DFT results

At the r²SCAN+rVV10 level, Bi2Ir (P2_1/c, #14) shows an intraband plasma frequency of 1.13 eV, an rms electron group velocity at E_F of 4.04 ×10⁵ m/s, a product of resistivity and mean free path of 163 ×10⁻¹⁶ Ω m², a lowest plasma frequency ω_p of 0.72 eV, a maximum plasma frequency of 1.29 eV and a ρ_0λ along the best axis of 128 ×10⁻¹⁶ Ω m².